Calculated properties

According to r2SCAN shifted to the HSE06 gap, Rb3Na2NpO6 (C2/m) has an absorption threshold for vertical transitions at α = 1 μm⁻¹ of 3.42 eV, a calculated offset of the absorption onset above the band gap of 0.12 eV, an absorption threshold for vertical transitions at α = 10 μm⁻¹ of 4.39 eV, an α_direct at λ = 589 nm of 0.00 per μm and a photovoltaic efficiency limit of a 0.5 μm film from direct optical transitions of 0.8 %.
According to r2SCAN+rVV10, In3 Se4 (Fd-3m) has a magnetic moment of 0.00 μB per atom.
According to r2SCAN+rVV10, Pt(111) on HfO2(100) (polar orthorhombic hafnia structure) has an interfacial separation of 1.79 Å.
According to DFT (r2SCAN), Ag1 Ca2 Pd4 Sb3 (P-4m2) has a ΔEf of -0.72 eV atom⁻¹.